DFT results

1. HfSnSe4 (space group P2/m): r²SCAN+rVV10 area-normalized exfoliation energy 17.5 meV/Å², per-atom exfoliation energy 73 meV/atom, monolayer density of states at the Fermi level 0.10 per eV per atom, monolayer band overlap 0.05 eV, work function W of the 2D sheet 6.14 eV
2. Bi2Se3 (space group C2/m): r²SCAN+rVV10 area-normalized exfoliation energy 23.5 meV/Å², per-atom exfoliation energy 96 meV/atom, ionisation energy of the monolayer 5.82 eV
3. C8H4CaO4 (space group P21/c): r²SCAN+rVV10 area-normalized exfoliation energy 9.4 meV/Å², per-atom exfoliation energy 9 meV/atom, ionisation energy of the monolayer 5.73 eV, single-layer electron affinity 1.44 eV
4. Nb3VSe8 (space group R-3m): r²SCAN+rVV10 area-normalized exfoliation energy 21.8 meV/Å², per-atom exfoliation energy 76 meV/atom, exfoliation energy relative to a lower-energy bulk stacking 23.9 meV/Å², monolayer density of states at the Fermi level 0.30 per eV per atom, work function W of the 2D sheet 5.27 eV
5. Ca<sub>2</sub>CoIr (space group R3m): r²SCAN+rVV10 area-normalized exfoliation energy 46.8 meV/Å², per-atom exfoliation energy 167 meV/atom, monolayer density of states at the Fermi level 0.53 per eV per atom, work function W of the 2D sheet 2.91 eV, monolayer total magnetic moment 2.25 μB per formula unit
6. GeTa<sub>2</sub>Te<sub>4</sub> (space group P2<sub>1</sub>/c): r²SCAN+rVV10 area-normalized exfoliation energy 20.2 meV/Å², per-atom exfoliation energy 74 meV/atom, ionisation energy of the monolayer 4.67 eV
7. Fe2(C2O4)(HPO4)2·2H2O (space group P-1): r²SCAN+U+rVV10 area-normalized exfoliation energy 32.2 meV/Å²
8. SrBiSe<sub>2</sub>F (space group P4/nmm): r²SCAN+rVV10 area-normalized exfoliation energy 34.3 meV/Å², per-atom exfoliation energy 59 meV/atom, ionisation energy of the monolayer 5.34 eV, single-layer electron affinity 4.42 eV
9. FeBr<sub>2</sub> (space group C2/m): r²SCAN+U+rVV10 area-normalized exfoliation energy 13.5 meV/Å², per-atom exfoliation energy 55 meV/atom, ionisation energy of the monolayer 6.96 eV, single-layer electron affinity 4.36 eV
10. ordered Ba<sub>0.5</sub>Sr<sub>0.5</sub>RhGe (space group P4mm): r²SCAN+rVV10 area-normalized exfoliation energy 46.7 meV/Å², per-atom exfoliation energy 134 meV/atom, monolayer density of states at the Fermi level 0.95 per eV per atom, vacuum level difference between the two sides of the monolayer 0.20 eV, geometric thickness of one layer (without vdW radii) 5.35 Å
11. LiI·H2O (space group Pmma): r²SCAN+rVV10 area-normalized exfoliation energy 31.9 meV/Å², per-atom exfoliation energy 86 meV/atom, ionisation energy of the monolayer 5.80 eV, single-layer electron affinity 2.03 eV
12. PdTe2 (space group Cmce): r²SCAN+rVV10 area-normalized exfoliation energy 31.9 meV/Å², per-atom exfoliation energy 149 meV/atom, exfoliation energy relative to a lower-energy bulk stacking 32.7 meV/Å²
13. WO<sub>2</sub>Br<sub>2</sub> (space group Cc): r²SCAN+rVV10 area-normalized exfoliation energy 14.1 meV/Å², per-atom exfoliation energy 41 meV/atom, ionisation energy of the monolayer 7.16 eV
14. TaTe<sub>5</sub> (space group Cmcm): r²SCAN+D4 area-normalized exfoliation energy 14.49 meV/Å²
15. Ba<sub>2</sub>PdGe (space group R3m): r²SCAN+rVV10 area-normalized exfoliation energy 28.6 meV/Å², per-atom exfoliation energy 125 meV/atom, work function W of the 2D sheet 2.54 eV, geometric thickness of one layer (without vdW radii) 3.96 Å, strain ε of the layer when freed from the bulk 1.8 %
16. TaNiTe<sub>2</sub> (space group P2<sub>1</sub>/c): r²SCAN+rVV10 area-normalized exfoliation energy 24.1 meV/Å², per-atom exfoliation energy 74 meV/atom, monolayer density of states at the Fermi level 0.53 per eV per atom, work function W of the 2D sheet 4.41 eV, geometric thickness of one layer (without vdW radii) 4.63 Å
17. Fe<sub>2</sub>VS<sub>3</sub> (space group P2<sub>1</sub>/m): r²SCAN+rVV10 area-normalized exfoliation energy 20.2 meV/Å², per-atom exfoliation energy 62 meV/atom, ionisation energy of the monolayer 5.44 eV, single-layer electron affinity 5.00 eV
18. MgCl2 (space group R-3m): r²SCAN+rVV10 area-normalized exfoliation energy 11.2 meV/Å², per-atom exfoliation energy 42 meV/atom, ionisation energy of the monolayer 8.64 eV, single-layer electron affinity 1.62 eV, geometric thickness of one layer (without vdW radii) 2.74 Å
19. HgSbAs (space group R3m): r²SCAN+D4 area-normalized exfoliation energy 19.3 meV/Å², exfoliation energy without dispersion correction 8.7 meV/Å²
20. YCrBr<sub>6</sub> (space group C2): r²SCAN+U+rVV10 area-normalized exfoliation energy 11.6 meV/Å², per-atom exfoliation energy 57 meV/atom, ionisation energy of the monolayer 7.50 eV, single-layer electron affinity 5.02 eV
21. Bi2Sn2S5 (space group P-3m1): r²SCAN+rVV10 area-normalized exfoliation energy 17.7 meV/Å², per-atom exfoliation energy 28 meV/atom, ionisation energy of the monolayer 5.75 eV
22. Ta<sub>2</sub>Se (space group P4/nmm): r²SCAN+rVV10 area-normalized exfoliation energy 33.8 meV/Å², per-atom exfoliation energy 64 meV/atom, monolayer density of states at the Fermi level 0.75 per eV per atom, work function W of the 2D sheet 3.73 eV, geometric thickness of one layer (without vdW radii) 7.21 Å
23. In<sub>2</sub>Te<sub>5</sub> (space group Cc): r²SCAN+rVV10 area-normalized exfoliation energy 18.5 meV/Å², per-atom exfoliation energy 95 meV/atom, ionisation energy of the monolayer 5.23 eV
24. AgPuI<sub>4</sub> (space group P2/m): r²SCAN+rVV10 area-normalized exfoliation energy 12.6 meV/Å², per-atom exfoliation energy 69 meV/atom, ionisation energy of the monolayer 5.97 eV, single-layer electron affinity 5.04 eV
25. CrTe2 (space group P-3m1): r²SCAN+rVV10 area-normalized exfoliation energy 35.1 meV/Å², exfoliation energy without dispersion correction 15.6 meV/Å²
26. InSb<sub>2</sub>Se (space group C2/m): r²SCAN+rVV10 area-normalized exfoliation energy 19.2 meV/Å², per-atom exfoliation energy 86 meV/atom, ionisation energy of the monolayer 4.67 eV
27. TaTe<sub>3</sub> (space group Cmcm): r²SCAN+rVV10 area-normalized exfoliation energy 28.1 meV/Å², exfoliation energy without dispersion correction 9.35 meV/Å²
28. Tl<sub>2</sub>Te<sub>2</sub>O<sub>5</sub> (space group P2<sub>1</sub>/c): r²SCAN+rVV10 area-normalized exfoliation energy 21.7 meV/Å², per-atom exfoliation energy 61 meV/atom, ionisation energy of the monolayer 5.55 eV, single-layer electron affinity 1.93 eV
29. SiPF (space group P3m1): r²SCAN+rVV10 area-normalized exfoliation energy 12.3 meV/Å², per-atom exfoliation energy 44 meV/atom, vacuum level difference between the two sides of the monolayer 1.02 eV, geometric thickness of one layer (without vdW radii) 2.54 Å
30. CuNb8Si2S16F6 (space group P3m1): vdW-DF3-opt2 area-normalized exfoliation energy 8.5 meV/Å²
31. C<sub>14</sub>H<sub>12</sub>CdN<sub>6</sub>O<sub>2</sub>S<sub>2</sub> (space group P2<sub>1</sub>/c): r²SCAN+rVV10 area-normalized exfoliation energy 27.1 meV/Å², per-atom exfoliation energy 28 meV/atom, exfoliation energy without layer relaxation 38.2 meV/Å², ionisation energy of the monolayer 6.36 eV
32. C11H16Cu3N6OS3 (space group P-1): r²SCAN+rVV10 area-normalized exfoliation energy 17.4 meV/Å², per-atom exfoliation energy 22 meV/atom, ionisation energy of the monolayer 3.29 eV, single-layer electron affinity 2.96 eV